Computed values

formula, method, remark, result
δ-Ni2Si(001)/hexagonal Pm(0001) junction, r²SCAN+rVV10, -, work of separation 3.48 J/m²; shortest distance across 2.59 Å; contact potential 1.37 eV
"cubic zinc sulfide (110)/orthorhombic potassium triselenide (100) junction, fit 2", r²SCAN+rVV10, -, work of separation 0.508 J/m²; shortest distance across 2.44 Å; interface dipole 0.591 eV
tetragonal ditantalum boride (001)/rock-salt terbium arsenide (100) junction, r²SCAN+rVV10, -, work of separation 3.00 J/m²; shortest distance across 2.88 Å; contact potential 0.997 eV
tetragonal InGaP2(100) [zincblende (110)]/zircon-type calcium chromate (101) junction, r²SCAN+rVV10, -, work of separation 0.609 J/m²; shortest distance across 2.30 Å; interface dipole 1.53 eV
C2/m NbSb2(001) on I4/mmm Bi2O2Se(112), r²SCAN+rVV10, this method failed a lab check: work of separation, work of separation 2.10 J/m²
"fcc gold(111)/cubic zinc selenide (111)A junction, fit 3", r²SCAN+rVV10, this method failed a lab check: work of separation, work of separation 1.31 J/m²
tantalum nitride (10-10) [P-6m2]/orthorhombic magnesium orthosilicate (100) junction, r²SCAN+rVV10, this method failed a lab check: work of separation, work of separation 0.99 J/m²
"P6/mmm NdGa2(10-12) on P6/mmm LaGa2(10-12), fit 3", r²SCAN+rVV10, -, work of separation 2.97 J/m²; shortest distance across 2.48 Å; contact potential -1.33 eV
Pm-3m NiAl(110) on Pbcn AlTaO4(010), r²SCAN+rVV10, this method failed a lab check: work of separation, work of separation 1.12 J/m²
P-62m TaN(10-11) on Pnma BaCO3(101), r²SCAN+rVV10, this method failed a lab check: work of separation, work of separation 1.18 J/m²
I41/a SrAu2O4(110) on I-42d ZnSnP2(110), r²SCAN+rVV10, -, work of separation 1.94 J/m²; shortest distance across 1.54 Å
monoclinic zirconium triselenide (001)/cubic indium antimonide (110) junction, r²SCAN+rVV10, -, work of separation 0.202 J/m²; shortest distance across 2.70 Å; interface dipole 0.941 eV
Os(0001) on Mo-ended MoC(0001) (tungsten carbide structure), r²SCAN+rVV10, -, work of separation 5.83 J/m²; work of adhesion (at most twice the metal's surface energy) 5.83 J/m²; contact angle 53 degrees; spacing 2.27 Å
hexagonal Ti2InN(0001)/monoclinic barium bismuthate (001) junction, r²SCAN+rVV10, this method failed a lab check: work of separation, work of separation 0.96 J/m²
P-3m1 HfTe2(0001) on Fm-3m Au(111), r²SCAN+rVV10, -, work of separation 0.753 J/m²; shortest distance across 2.79 Å; contact potential -0.404 eV
Mo(110) on Li2O(111) (antifluorite structure), r²SCAN+rVV10, this method failed a lab check: a work of adhesion's change between two substrates, work of separation 0.61 J/m²; work of adhesion (at most twice the metal's surface energy) 0.61 J/m²; contact angle 145 degrees